Experiment gives NbSe2 (2H, P63/mmc) a density of 6.3 g/cm³. Experiment gives NbSe2 (P63/mmc) a Sommerfeld coefficient of 20.49 mJ/(mol K²).
Task: estimate the r2SCAN+rVV10 result for NbSe2 (niobium(IV) selenide) (space group #187).
Answer: energy above hull 30 meV/atom, cohesive energy 5.04 eV/atom, states at Fermi level 0.28 per eV per atom, unenhanced Sommerfeld coefficient 2.01 mJ/(mol K²) and density 5.68 g/cm³

Task: estimate the r2SCAN result for ZrCrFe (space group #12).
Answer: energy above hull 107 meV/atom, cohesive energy 4.61 eV/atom, states at Fermi level 0.69 per eV per atom, unenhanced Sommerfeld coefficient 4.86 mJ/(mol K²) and density 7.07 g/cm³

Q: What does r2SCAN+U give for Ba5V5O14 (space group #1)?
A: The energy above hull is 29 meV/atom, the states at Fermi level is 0.04 per eV per atom, the unenhanced Sommerfeld coefficient is 2.4 mJ/(mol K²) and the density is 5.71 g/cm³.

Task: estimate the r2SCAN result for Gd3IrGa2AlGe2 (space group Amm2).
Answer: energy above hull 9 meV/atom, cohesive energy 4.91 eV/atom, states at Fermi level 0.23 per eV per atom, unenhanced Sommerfeld coefficient 4.77 mJ/(mol K²), density 8.99 g/cm³ and formation energy with spin-orbit coupling -0.884 eV/atom

Q: What does r2SCAN give for ScNiIrSi2 (space group #119)?
A: The energy above hull is 33 meV/atom, the cohesive energy is 5.94 eV/atom, the states at Fermi level is 0.45 per eV per atom, the unenhanced Sommerfeld coefficient is 5.25 mJ/(mol K²), the density is 7.96 g/cm³ and the formation energy with spin-orbit coupling is -0.902 eV/atom.

Task: estimate the r2SCAN result for Sc2ZnSe (space group #63).
Answer: energy above hull 18 meV/atom, cohesive energy 4.12 eV/atom, states at Fermi level 0.64 per eV per atom, unenhanced Sommerfeld coefficient 6.04 mJ/(mol K²) and density 4.90 g/cm³

Q: What does r2SCAN give for Ag2CuSiSe4 (space group #82)?
A: The energy above hull is 24 meV/atom, the cohesive energy is 3.35 eV/atom, the states at Fermi level is 0.98 per eV per atom, the unenhanced Sommerfeld coefficient is 18.40 mJ/(mol K²) and the density is 5.54 g/cm³.

Q: What does r2SCAN give for Y2MgNi4Ge3 (space group P-4m2)?
A: The energy above hull is 38 meV/atom, the cohesive energy is 4.64 eV/atom, the states at Fermi level is 0.56 per eV per atom, the unenhanced Sommerfeld coefficient is 13.3 mJ/(mol K²) and the density is 6.73 g/cm³.

Q: What does r2SCAN give for L12 CoNi3 (space group Pm-3m)?
A: The energy above hull is 29 meV/atom, the cohesive energy is 4.66 eV/atom, the states at Fermi level is 1.27 per eV per atom, the unenhanced Sommerfeld coefficient is 11.96 mJ/(mol K²) and the density is 9.16 g/cm³.

Q: What does r2SCAN give for TmPtAl (space group #62) (remark: 4f levels left out)?
A: The energy above hull is 0.0 meV/atom, the states at Fermi level is 0.39 per eV per atom, the unenhanced Sommerfeld coefficient is 2.79 mJ/(mol K²), the density is 11.44 g/cm³ and the formation energy with spin-orbit coupling is -1.277 eV/atom.

Task: estimate the r2SCAN result for Mg3TiNi4 (space group #123).
Answer: energy above hull 86 meV/atom, cohesive energy 3.75 eV/atom, states at Fermi level 0.62 per eV per atom, unenhanced Sommerfeld coefficient 11.68 mJ/(mol K²) and density 5.36 g/cm³

Task: estimate the r2SCAN result for CaAu3Ga2 (space group #194).
Answer: energy above hull 52 meV/atom, cohesive energy 3.50 eV/atom, states at Fermi level 0.28 per eV per atom, unenhanced Sommerfeld coefficient 4.02 mJ/(mol K²), density 11 g/cm³ and formation energy with spin-orbit coupling -0.504 eV/atom

Task: estimate the r2SCAN result for LaFeGa2 (space group #63).
Answer: energy above hull 247 meV/atom, cohesive energy 3.94 eV/atom, states at Fermi level 0.51 per eV per atom, unenhanced Sommerfeld coefficient 4.80 mJ/(mol K²) and density 6.82 g/cm³

Q: What does r2SCAN give for Ca2MgAu4Ga3 (space group #115)?
A: The energy above hull is 31 meV/atom, the cohesive energy is 3.43 eV/atom, the states at Fermi level is 0.42 per eV per atom, the unenhanced Sommerfeld coefficient is 9.9 mJ/(mol K²), the density is 8.83 g/cm³ and the formation energy with spin-orbit coupling is -0.644 eV/atom.

Task: estimate the r2SCAN result for Y8AsP3Se4 (space group #166).
Answer: energy above hull 1 meV/atom, cohesive energy 5.54 eV/atom, states at Fermi level 0.36 per eV per atom, unenhanced Sommerfeld coefficient 13.4 mJ/(mol K²) and density 5.23 g/cm³

Task: estimate the r2SCAN+rVV10 result for Ba2AgBi (space group #123).
Answer: energy above hull 125 meV/atom, cohesive energy 3.25 eV/atom, states at Fermi level 0.32 per eV per atom, unenhanced Sommerfeld coefficient 3.00 mJ/(mol K²), density 6.73 g/cm³ and formation energy with spin-orbit coupling -0.714 eV/atom

Task: estimate the r2SCAN+rVV10 result for Ba8Pt3Ag (space group #166).
Answer: energy above hull 25 meV/atom, cohesive energy 3.81 eV/atom, states at Fermi level 0.73 per eV per atom, unenhanced Sommerfeld coefficient 20.5 mJ/(mol K²), density 5.48 g/cm³ and formation energy with spin-orbit coupling -0.492 eV/atom

Task: estimate the r2SCAN result for Mg2Ti (space group #164).
Answer: energy above hull 55 meV/atom, cohesive energy 2.65 eV/atom, states at Fermi level 0.53 per eV per atom, unenhanced Sommerfeld coefficient 3.75 mJ/(mol K²) and density 2.62 g/cm³

Q: What does r2SCAN+U+rVV10 give for CsCa3Cu4Cl12 (space group R32)?
A: The energy above hull is 100 meV/atom, the states at Fermi level is 0.66 per eV per atom, the unenhanced Sommerfeld coefficient is 31.2 mJ/(mol K²) and the density is 2.72 g/cm³.

Q: What does r2SCAN+U give for Zn2NiPaO6 (space group #15)?
A: The energy above hull is 108 meV/atom, the states at Fermi level is 0.06 per eV per atom, the unenhanced Sommerfeld coefficient is 1.4 mJ/(mol K²), the density is 7.02 g/cm³ and the formation energy with spin-orbit coupling is -2.229 eV/atom.

Q: What does r2SCAN give for HfTi4Ta (space group #12)?
A: The energy above hull is 99 meV/atom, the cohesive energy is 5.42 eV/atom, the states at Fermi level is 1.28 per eV per atom, the unenhanced Sommerfeld coefficient is 18.18 mJ/(mol K²), the density is 8.23 g/cm³ and the formation energy with spin-orbit coupling is 0.082 eV/atom.

Q: What does r2SCAN give for YPd6As4 (space group #187)?
A: The energy above hull is 42 meV/atom, the cohesive energy is 4.25 eV/atom, the states at Fermi level is 0.40 per eV per atom, the unenhanced Sommerfeld coefficient is 10.3 mJ/(mol K²) and the density is 9.16 g/cm³.

Q: What does r2SCAN give for Mn5As (space group Cmmm)?
A: The energy above hull is 80 meV/atom, the cohesive energy is 3.27 eV/atom, the states at Fermi level is 0.55 per eV per atom, the unenhanced Sommerfeld coefficient is 7.80 mJ/(mol K²) and the density is 6.73 g/cm³.

Q: What does r2SCAN give for FeRhAs4 (space group #10)?
A: The energy above hull is 31 meV/atom, the cohesive energy is 3.93 eV/atom, the states at Fermi level is 0.28 per eV per atom, the unenhanced Sommerfeld coefficient is 3.90 mJ/(mol K²) and the density is 7.77 g/cm³.

Q: What does r2SCAN give for ScCo12B6 (space group #166)?
A: The energy above hull is 66 meV/atom, the cohesive energy is 5.36 eV/atom, the states at Fermi level is 0.68 per eV per atom, the unenhanced Sommerfeld coefficient is 30.6 mJ/(mol K²) and the density is 7.45 g/cm³.

Task: estimate the r2SCAN result for La2Zn2In (space group #127).
Answer: energy above hull 28 meV/atom, cohesive energy 3.12 eV/atom, states at Fermi level 0.85 per eV per atom, unenhanced Sommerfeld coefficient 9.95 mJ/(mol K²) and density 6.78 g/cm³

Task: estimate the r2SCAN+rVV10 result for La3SbN (space group #127).
Answer: energy above hull 32 meV/atom, cohesive energy 5.32 eV/atom, states at Fermi level 0.66 per eV per atom, unenhanced Sommerfeld coefficient 7.80 mJ/(mol K²), density 7.09 g/cm³ and formation energy with spin-orbit coupling -1.266 eV/atom

Q: What does r2SCAN give for YCu9Si2 (space group I41/amd)?
A: The energy above hull is 41 meV/atom, the cohesive energy is 4.27 eV/atom, the states at Fermi level is 0.51 per eV per atom, the unenhanced Sommerfeld coefficient is 14.4 mJ/(mol K²) and the density is 7.58 g/cm³.

Task: estimate the r2SCAN result for Ba2AgIn2 (space group C2/m).
Answer: energy above hull 64 meV/atom, cohesive energy 2.80 eV/atom, states at Fermi level 0.78 per eV per atom, unenhanced Sommerfeld coefficient 9.15 mJ/(mol K²) and density 5.89 g/cm³

Q: What does r2SCAN give for La5Cu2Al (space group #140)?
A: The energy above hull is 41 meV/atom, the cohesive energy is 4.05 eV/atom, the states at Fermi level is 1.07 per eV per atom, the unenhanced Sommerfeld coefficient is 20.16 mJ/(mol K²) and the density is 6.17 g/cm³.

Q: What does r2SCAN give for Y2IrAuGa4 (space group #38)?
A: The energy above hull is 35 meV/atom, the cohesive energy is 4.57 eV/atom, the states at Fermi level is 0.35 per eV per atom, the unenhanced Sommerfeld coefficient is 6.64 mJ/(mol K²), the density is 9.46 g/cm³ and the formation energy with spin-orbit coupling is -0.806 eV/atom.

Q: What does r2SCAN give for CoPt4Cu5 (space group #2)?
A: The energy above hull is 28 meV/atom, the cohesive energy is 4.83 eV/atom, the states at Fermi level is 0.53 per eV per atom, the unenhanced Sommerfeld coefficient is 12.5 mJ/(mol K²), the density is 14.61 g/cm³ and the formation energy with spin-orbit coupling is -0.128 eV/atom.